With r²SCAN+rVV10, we obtain for RbLiBeTe2 (I-4m2) an energy above the convex hull of 26 meV atom⁻¹, a crystal binding energy relative to isolated atoms of 3.18 eV atom⁻¹, a density of 4.39 g/cc and a ΔEf with SOC of -0.902 eV atom⁻¹.
With DFT-r2SCAN, we obtain for K2LiInMo3O12 (P21) an energy above the convex hull of 0.0 meV atom⁻¹, a crystal binding energy relative to isolated atoms of 5.19 eV atom⁻¹ and a density of 3.57 g/cc.
With r²SCAN+rVV10, we obtain for TlGeCl2F (P21/m) an energy above the convex hull of 65 meV atom⁻¹, a crystal binding energy relative to isolated atoms of 3.40 eV atom⁻¹, a density of 4.43 g/cc and a ΔEf with SOC of -1.377 eV atom⁻¹.
Calculations on BiSe2 (P1) with r²SCAN+rVV10 yield an energy above the convex hull of 104 meV atom⁻¹, a crystal binding energy relative to isolated atoms of 2.91 eV atom⁻¹, a density of 6.67 g/cc and a ΔEf with SOC of -0.186 eV atom⁻¹.
Calculations on C22H14 (P21) with r²SCAN+rVV10 yield an energy above the convex hull of 135 meV atom⁻¹, a crystal binding energy relative to isolated atoms of 5.61 eV atom⁻¹ and a density of 1.40 g/cc.
With r²SCAN+rVV10, we obtain for La3AsS5Br2 (Cc) an energy above the convex hull of 0.0 meV atom⁻¹, a crystal binding energy relative to isolated atoms of 5.09 eV atom⁻¹ and a density of 4.78 g/cc.
Calculations on Ba6Ag2Au (P21/c) with DFT-r2SCAN yield an energy above the convex hull of 20 meV atom⁻¹, a crystal binding energy relative to isolated atoms of 2.67 eV atom⁻¹, a density of 4.88 g/cc and a ΔEf with SOC of -0.291 eV atom⁻¹.
Calculations on BaTmNpO6 (P-31c) with DFT-r2SCAN (remark: 4f levels left out) yield an energy above the convex hull of 88 meV atom⁻¹ and a density of 6.76 g/cc.
Calculations on Cs3CeU2S6 (C2/m) with r²SCAN+rVV10 yield an energy above the convex hull of 6 meV atom⁻¹, a crystal binding energy relative to isolated atoms of 4.97 eV atom⁻¹, a density of 5.42 g/cc and a ΔEf with SOC of -1.861 eV atom⁻¹.
With DFT-r2SCAN, we obtain for SrNb6O16 (Amm2) an energy above the convex hull of 19 meV atom⁻¹, a crystal binding energy relative to isolated atoms of 6.70 eV atom⁻¹ and a density of 5.04 g/cc.
With r²SCAN+U, we obtain for YbCrTeO6 (P-31c) an energy above the convex hull of 0.0 meV atom⁻¹, a density of 6.89 g/cc and a ΔEf with SOC of -2.282 eV atom⁻¹.
Calculations on MgCdI4 (R-3m) with r²SCAN+rVV10 yield an energy above the convex hull of 2 meV atom⁻¹, a crystal binding energy relative to isolated atoms of 2.46 eV atom⁻¹, a density of 5.08 g/cc and a ΔEf with SOC of -0.949 eV atom⁻¹.
With r²SCAN+rVV10, we obtain for TlP15 (P-1) an energy above the convex hull of 2 meV atom⁻¹, a crystal binding energy relative to isolated atoms of 3.49 eV atom⁻¹, a density of 3.08 g/cc and a ΔEf with SOC of -0.008 eV atom⁻¹.
Calculations on Sr2SnO4 (P42/ncm) with DFT-r2SCAN yield an energy above the convex hull of 0.0 meV atom⁻¹, a crystal binding energy relative to isolated atoms of 5.24 eV atom⁻¹, a density of 5.71 g/cc and a ΔEf with SOC of -2.639 eV atom⁻¹.
With r²SCAN+U+rVV10, we obtain for (NH4)2MoCl6 (C2/m) an energy above the convex hull of 0.0 meV atom⁻¹ and a density of 2.40 g/cc.
Calculations on LaGa(PO4)2 (P-3) with DFT-r2SCAN yield an energy above the convex hull of 40 meV atom⁻¹, a crystal binding energy relative to isolated atoms of 5.79 eV atom⁻¹ and a density of 4.67 g/cc.